{"formula": "LaYBi", "sg": "Fmmm", "xc": "HISS", "theoretical band gap [eV]": 0.0}
{"formula": "Ba₂TaN₃", "sg": "C2/c", "xc": "HSE06 hybrid DFT", "theoretical band gap [eV]": 3.0}